[GW (G₀W₀@r2SCAN)] Cu2SeSiTe2 (Cmc21): quasiparticle weight at conduction bottom = 0.75